Calculated properties

Calculations on the (100) surface plane of monoclinic bismuth molybdenum oxide (Bi$_{10}$Mo$_{3}$O$_{24}$) (C2) with r2SCAN meta-GGA yield an adsorption energy of H2O on a metal or metalloid ion of -0.56 eV, an adsorption energy of NH3 on a metal or metalloid ion of -0.61 eV and an adsorption energy of H2O on a metal or metalloid ion less that of NH3 of 0.05 eV.